Compound  Symmetry  Theory  Result
3C-SiC  F-43m  PET-OMAD-S+D3(BJ) (machine-learned potential)  cell volume (Z = 4) 81.29 Å³
Pb  Fm-3m  EAM (force field)  cell volume (4 atoms) 121.2 Å³
ScW7  Im-3m  r²SCAN  cell volume (16 atoms) 258.7 Å³
PdAl  R-3m  r²SCAN  cell volume (hexagonal axes) 87.72 Å³; number of formula units Z 3
tetragonal Cu$_2$ZnSnO$_4$ (copper zinc tin oxide)  P4mm, No. 99  PBE+D3(BJ)  cell volume 112.8 Å³; number of atoms in the cell 8
rhombohedral Li$_2$SbBiO$_6$  R3, No. 146  PBEsol  cell volume (hexagonal axes) 357.7 Å³; number of formula units Z 3
alpha-GeTe  -  PBE  cell volume (hexagonal axes) 168.8 Å³; number of formula units Z 3; volume per atom 28.14 Å³
hexagonal NiS  -  PBE  cell volume (4 atoms) 53.84 Å³
RhPtCu2Al8  C222  PBE  cell volume 371.5 Å³; number of atoms in the cell 24
trigonal Ti$_9$C$_7$ (titanium carbide)  P$\bar{3}$1m, No. 162  r²SCAN  cell volume (16 atoms) 182.7 Å³
trigonal NaLiMnS$_2$ (sodium lithium manganese sulfide)  P3m1, No. 156  r²SCAN+rVV10  cell volume (5 atoms) 93.05 Å³
BaAg2VS4  I222  PBEsol  cell volume 357.7 Å³; number of formula units Z 2
tetragonal intermetallic WAl$_3$  I4/mmm, No. 139  EAM (force field)  cell volume (Z = 2) 134.5 Å³; volume per atom 16.81 Å³
wurtzite MgSe  -  PBEsol  cell volume 104.6 Å³; number of formula units Z 2
trigonal AlGaNAs  P3m1, No. 156  PBEsol  cell volume 65.90 Å³; number of formula units Z 1; volume per atom 16.48 Å³
orthorhombic GaTlPAs  Pmm2, No. 25  PBE  cell volume 104.2 Å³; number of formula units Z 1